DFT results

| Formula | Symmetry | System | Functional | Remark | Result |
|---|---|---|---|---|---|
| MgRhAsO6 | P-31c | - | r²SCAN | - | distance to the convex hull 101 meV/atom; crystal binding energy relative to isolated atoms 4.48 eV/atom; mass per unit volume 5.29 g/cm3 |
| RbAu3Si | No. 160 | - | optB88-vdW | - | mean atomic volume 23.8 Å³/atom |
| CuScGaPN4 | No. 82 | - | r²SCAN | - | mean atomic volume 11.2 Å³/atom |
| RbVOF3 | No. 55 | - | r2SCAN+U | - | shortest V–O distance 1.60 Å; shortest V–F distance 1.88 Å; shortest Rb–F distance 2.84 Å |
| Ti2MoS4 | No. 12 | - | r²SCAN | - | mean atomic volume 17.1 Å³/atom |
| Pd5In | No. 65 | - | r²SCAN | - | reflectance at 450 nm 57 %; reflectance at 550 nm 62 %; reflectance at 633 nm 66 %; reflectance at 650 nm 66 % |
| PbBi4Te7 (0001) | No. 164 | outermost layer Te, subsurface Bi, Te and Pb, from the bulk band edges | r2SCAN+rVV10 | - | surface electron affinity (EA) 4.46 eV |
| non-crystalline SiAlON (31.4 at.% Si, 8.9 at.% Al, 26.9 at.% O and 32.8 at.% N) | - | - | r2SCAN+rVV10 | a learned potential made the glass | harmonic vibrational heat capacity per unit mass at 500 K 0.970 J g⁻¹ K⁻¹; harmonic vibrational heat capacity per unit mass at 600 K 1.04 J g⁻¹ K⁻¹ |